Calculated properties

Formula & Symmetry & Functional & Result \\
\hline
LiCdScBr6 & P-31c, no. 163 & r²SCAN+rVV10 & ab-plane effective electron mass 3.2 m0 \\
MgMn2Fe2(PO4)4 & P1, no. 1 & r²SCAN+U & electron effective mass me* at 20° to [1−10] 4.4 m0; electron effective mass me* at 7° to [110] 8.1 m0 \\
KBaUS4 & I4mm, no. 107 & r²SCAN+rVV10 & ab-plane effective electron mass 3.2 m0; electron m* (∥ c) 34 m0 \\
Tl2InCl3 & Cmcm & r²SCAN+rVV10 & conduction-band effective mass along b 0.43 m0; electron m* (∥ c) 0.57 m0; electron effective mass me* along the a direction 0.64 m0 \\
C12H16O2 & P-1, no. 2 & r²SCAN+rVV10 & electron effective mass me* (2° off the b-axis) 1.8 m0; electron effective mass at 3° from the normal to the bc plane 4.2 m0; effective mass of electrons at an angle of 5° to the normal of the ab plane 19 m0 \\
PdGa2Br4Cl4 & C2/m, no. 12 & r²SCAN+rVV10 & conduction-band effective mass along b 1.6 m0; electron effective mass me* at 18° to [101] 32 m0 \\
YSiS3 & P2_1/c, no. 14 & r2SCAN & electron effective mass me* at 14° to [10−1] 1.2 m0; electron effective mass me* at 19° to [101] 2.8 m0; conduction-band effective mass along b 2.9 m0 \\
ThVO4Br & C2/m, no. 12 & r2SCAN & electron effective mass me* along the a direction 4.0 m0; conduction-band effective mass along b 6.0 m0; effective mass of electrons along the ab-plane normal 7.4 m0 \\